rock-salt NaF (Fm-3m), (111) in-plane biaxial strain of +3%, no out-of-plane cell relaxation
functional: PBEsol+D3
energy relative to the unstrained cell: 7.292 meV/atom
mean in-plane stress, positive in tension: 2.904 GPa

TlReCl6 (R-3)
functional: r2SCAN+rVV10
field gradient Vzz (Cl): 13.3 ×10²¹ V/m²
field gradient's asymmetry (Cl): 0.12
quadrupole coupling size (Cl): 26.2 MHz
highest NQR line (Cl): 13.1 MHz

Cu15Si4(110)/Na2S(110) junction
functional: r2SCAN+rVV10
remark: this method failed a lab check: work of separation
work of separation: 1.42 J/m²

Ba4GdSbO8 (Cmmm)
functional: r²SCAN
energy above hull: 0.0 meV/atom
cohesive energy: 5.55 eV/atom
density: 6.55 g/cm³
formation energy with spin-orbit coupling: -2.869 eV/atom

beta-PbO2 (P4_2/mnm)
functional: r²SCAN
states at the Fermi level per eV per atom of its element (Pb 6s): 0.004
states at the Fermi level per eV per atom of its element (Pb 6p): 0.001
states at the Fermi level per eV per atom of its element (O 2p): 0.061

Sc4Co2In5 (P2/m)
functional: r²SCAN
log moment slope with log volume: 1.09
hydrostatic bulk modulus: 75.8 GPa

SrThV2O8 (I-4m2)
functional: r²SCAN
electrons per atom (filled shells, Th 6d): 1.3
band centre from the valence band top (filled shells, Th 6d): -2.69 eV
electrons per atom (filled shells, Th 5f): 0.6
band centre from the valence band top (filled shells, Th 5f): -1.61 eV
electrons per atom (filled shells, V 3d): 2.9
band centre from the valence band top (filled shells, V 3d): -2.79 eV

Pb2CrO4(TeO3) (P2_1/c)
functional: r²SCAN
volume: 16.4 Å³ per atom

La2ZnScS5 (Cmc21)
functional: r²SCAN
resistivity times mean free path along worst axis: 444 ×10⁻¹⁶ Ω m²

W2MnB2 (P4/mbm)
functional: r2SCAN+DMFT at 600 K with a fixed double counting
daylight transmittance of a metal's 10 nm film by DMFT: 19 %
paramagnet's gap in DMFT's optics: 0.0 eV
weight of the conductivity under 0.5 eV by DMFT, as a share of the bands': 69 %
absorption coefficient at 5000 nm by DMFT: 34.9 per μm
reflectance at 5000 nm by DMFT: 87 %
solar absorptance of a flat surface by DMFT: 38.9 %

Ti2FeNiIr2Al2 (P-4m2)
functional: r²SCAN
field gradient Vzz (Ni): 0.07 ×10²¹ V/m²
field gradient's asymmetry (Ni): 0.00
quadrupole coupling size (Ni): 0.263 MHz
highest NQR line (Ni): 0.131 MHz
field gradient Vzz (Al): 0.32 ×10²¹ V/m²
field gradient's asymmetry (Al): 0.88

Ta3CSe3 (R-3)
functional: r2SCAN+rVV10
states at Fermi level with spin-orbit coupling: 0.41 per eV per atom

Ca5Al2As6 (Pbam)
functional: r²SCAN
field gradient Vzz (Al): 2.00 ×10²¹ V/m²
field gradient's asymmetry (Al): 0.11
quadrupole coupling size (Al): 7.10 MHz
highest NQR line (Al): 2.13 MHz

(110) Ba2P surface (Fd-3m), d_slab = 11.6 Å
functional: HSE06
remark: doubtful: it includes the strain energy of another functional's geometry
surface energy: 0.48 J/m²

CaGaAlSe4 (P4/nbm)
functional: r²SCAN
net magnetic moment: 0.00 μB per atom

La3SbN2 (Pmmn)
functional: r2SCAN with spin–orbit coupling
remark: The undoped crystal's own electrons and holes change the coefficient by 10 μV/K or more up to 10¹⁸ per cm³ at 300 K, up to 10¹⁹ at 600 K and up to 10²⁰ at 900 K, and the second set's often at heavier doping and lower temperature too. Those values hang on the gap, and on giving electrons and holes the same relaxation time. r2SCAN usually makes a gap too narrow. HSE06 gives these bands a gap of 0.25 eV
undoped Seebeck coefficient (a, 300 K): -1 μV/K
undoped Seebeck coefficient (a, 600 K): 58 μV/K
undoped Seebeck coefficient (a, 900 K): 72 μV/K
undoped Seebeck coefficient (b, 300 K): -104 μV/K
undoped Seebeck coefficient (b, 600 K): -109 μV/K
undoped Seebeck coefficient (b, 900 K): -95 μV/K